Simulation summary

compound  space group  functional  cell volume [Å³]  number of formula units Z  volume per atom [Å³]
Li2BaAs  #129  r2SCAN+rVV10  215.6  2  26.95